DFT results

We ran DFT-r2SCAN on CaZrZn [I4/mmm] and found that its number of electrons per f.u. not assigned to any atom is 0.08. We ran DFT-r2SCAN on La₁₂Fe₆Sb [Im3̄] and found that its number of electrons per f.u. not assigned to any atom is 0.36.